Simulation summary

DFT-PBE predicts that KScO$_{2}$ in R-3m has a unit-cell volume (hexagonal axes, Z = 3) of 167.9 Å³.
DFT-r2SCAN gives YFePdSi$_{2}$ in I-4m2 a unit-cell volume of 163.4 Å³ and a number of formula units Z of 2.
DFT-r2SCAN gives Nb$_{3}$WC$_{2}$ in Cm a unit-cell volume of 163.6 Å³ and a number of atoms in the cell of 12.
PET-OMat-S+D3(BJ) (machine-learned potential) gives cubic barium difluoride a unit-cell volume of 243.4 Å³, a number of atoms in the cell of 12 and a volume per atom of 20.29 Å³.
GFN1-xTB (tight binding) gives Bi$_{6}$Se$_{4}$S$_{2}$Te$_{3}$ in C2/m a unit-cell volume (Z = 2) of 794.0 Å³.
r²SCAN+rVV10 predicts that Cs$_{2}$TlBiF$_{6}$ in R-3 has a unit-cell volume (hexagonal axes, Z = 3) of 673.8 Å³.
SOGGA11 gives Hf$_{3}$SeS$_{2}$ in Cmcm a unit-cell volume (Z = 4) of 431.3 Å³.
r²SCAN+rVV10 predicts that Cu$_{2}$HfI$_{6}$ in P-1 has a unit-cell volume (18 atoms) of 622.4 Å³.
SevenNet-0 (machine-learned potential) predicts that Sb$_{2}$ScFeO$_{6}$ in R3m (remark: not the ground state) has a unit-cell volume (hexagonal axes, 30 atoms) of 435.9 Å³ and a volume per atom of 14.53 Å³.
PET-OMat-S (machine-learned potential) gives BaHfSb$_{2}$ in I4/mmm a unit-cell volume of 517.0 Å³ and a number of formula units Z of 4.
r²SCAN+D4 predicts that sulfur(IV) chloride (SCl$_{4}$) in I-43m has a unit-cell volume of 1047 Å³ and a number of formula units Z of 8.
SOGGA gives AlB4N3P2 in Cm a unit-cell volume of 172.8 Å³ and a number of atoms in the cell of 20.